Computed values

With GGA-PBEsol, we obtain for KLaTiO4 (P4/nmm) a volume of the conventional unit cell (Z = 2) of 195.6 Å³. With HSE, we obtain for IrCo2CuAl4 (R-3m) (remark: doubtful: the cells may be in different spin or electronic states, so their differences needn't come from the stated change) a unit cell volume (hexagonal axes, 24 atoms) of 293.6 Å³. Calculations on Ti10Al9 (I4/mmm) with r²SCAN yield a conventional cell volume (38 atoms) of 614.5 Å³. Calculations on Th2GeO6 (I41/acd) with r²SCAN yield a unit cell volume (Z = 8) of 961.9 Å³. With r²SCAN, we obtain for δ-yttrium disilicate (Pnma, No. 62) a unit cell volume (Z = 4) of 561.4 Å³ and a volume per atom of 12.76 Å³. Calculations on barium yttrium tantalate (Ba$_2$YTaO$_6$) (C2/m, No. 12) with r²SCAN yield a unit cell volume of 302.2 Å³ and a number of atoms in the cell of 20. With r2SCAN+SOC, we obtain for Cd$_4$MgSeTe$_4$ (Imm2, No. 44) a volume of the unit cell (20 atoms) of 668.6 Å³ and a volume per atom of 33.43 Å³. Calculations on ZnAg$_6$La$_2$ (P$\bar{3}$m1, No. 164) with r²SCAN yield a volume of the unit cell (Z = 1) of 195.4 Å³.